Simulation summary

Q: What does r2SCAN give for Hf2TiN3 (space group #139)?
A: The unit cell volume (Z = 2) is 132.4 Å³ and the volume per atom is 11.03 Å³.

Q: What does PBEsol give for bismuth manganese trioxide (space group #161)?
A: The unit cell volume (hexagonal axes, 30 atoms) is 359.5 Å³ and the volume per atom is 11.98 Å³.

Q: What does SevenNet-l3i5 (machine-learned potential) give for Ca3Sc3Sn2TaO14 (space group P321)?
A: The unit cell volume is 330.8 Å³ and the number of atoms in the cell is 23.

Q: What does PET-OMat-S (machine-learned potential) give for GeNiSi (space group #62)?
A: The conventional cell volume (12 atoms) is 172.1 Å³.

Q: What does PBEsol give for Ba2TlSbO6 (space group #225)?
A: The conventional cell volume (Z = 4) is 596.4 Å³.

Q: What does r2SCAN give for Nb14PtSn (space group #65)?
A: The unit cell volume (Z = 2) is 575.7 Å³ and the volume per atom is 17.99 Å³.

Q: What does EAM (force field) give for Zr8Co2CuNi (space group #89)?
A: The volume of the conventional unit cell is 216.6 Å³ and the number of atoms in the cell is 12.

Q: What does r²SCAN+rVV10 give for VSb3S6 (space group P21/m)?
A: The cell volume V (Z = 2) is 479.4 Å³.

Task: estimate the HSE06 result for Ca3Ag2Sn (space group #123).
Answer: unit cell volume (Z = 1) 161.0 Å³ and volume per atom 26.83 Å³

Q: What does r2SCAN give for Pr3Al4Si6 (space group #164)?
A: The volume of the unit cell (13 atoms) is 275.7 Å³.

Q: What does PBEsol give for TiVSi4 (space group #22)?
A: The cell volume (Z = 4) is 313.9 Å³.

Q: What does PBEsol give for Pb3Zn3S5Se (space group #156)?
A: The unit cell volume (Z = 1) is 308.8 Å³ and the volume per atom is 25.73 Å³.

Q: What does PBEsol give for Mg2CdZnSe4 (space group #160)?
A: The cell volume (hexagonal axes) is 486.7 Å³ and the number of formula units Z is 3.

Task: estimate the PBE+D3(BJ) result for ReSSe (space group P63mc).
Answer: cell volume (6 atoms) 107.4 Å³

Q: What does PET-OMat-S (machine-learned potential) give for HfCoNiSi2 (space group #119)?
A: The unit cell volume is 134.4 Å³ and the number of formula units Z is 2.

Task: estimate the PBE result for Cs7GdO5 (space group #216).
Answer: cell volume V 2199 Å³ and number of atoms in the cell 52

Q: What does PBEsol give for Ti3Ag3Pd2 (space group #166)?
A: The cell volume (hexagonal axes, Z = 3) is 379.0 Å³.

Q: What does PBE+U give for Ca2InNiO5 (space group #46)?
A: The cell volume V is 470.2 Å³, the number of formula units Z is 4 and the volume per atom is 13.06 Å³.

Task: estimate the r2SCAN result for LiTbPd6 (space group #225).
Answer: volume of the unit cell 512.0 Å³ and number of formula units Z 4

Q: What does r²SCAN+rVV10 give for YAuSn (space group #160)?
A: The cell volume (hexagonal axes, Z = 9) is 644.0 Å³.

Task: estimate the r2SCAN result for WRh3 (space group Pm-3m).
Answer: unit cell volume 56.33 Å³ and number of formula units Z 1

Task: estimate the r²SCAN+rVV10 result for CsAcSnSe3 (space group #11).
Answer: volume of the conventional unit cell 464.0 Å³ and number of formula units Z 2

Task: estimate the PET-OMAD-S (machine-learned potential) result for PtInTl (space group #216).
Answer: unit-cell volume (Z = 4) 270.2 Å³ and volume per atom 22.51 Å³

Task: estimate the MACE-MPA-0 (machine-learned potential) result for TiAu2 (space group #139).
Answer: unit-cell volume 103.3 Å³ and number of atoms in the cell 6